Computed values

r2SCAN+U gives Rb₄PuO₅ in No. 79 a Rb 4p orbital occupancy per atom of 5.9, a Rb 4p-band center vs. VBM (occupied states) of -10.39 eV, a Pu 6d orbital occupancy per atom of 1.7, a Pu 6d-band center vs. VBM (occupied states) of -2.94 eV, a Pu 5f orbital occupancy per atom of 4.7 and a Pu 5f-band center vs. VBM (occupied states) of -1.95 eV.